Calculated properties

When Mn2O2(SO4) (R3m) is calculated with r²SCAN+U, the unit cell volume (hexagonal axes) is 742.5 Å³ and the number of formula units Z is 6.
We ran r²SCAN+D3(BJ) on C₂H₆Cl₅SeTa (Cmc2₁, orthorhombic) and found that its cell volume is 1032 Å³ and its number of formula units Z is 4.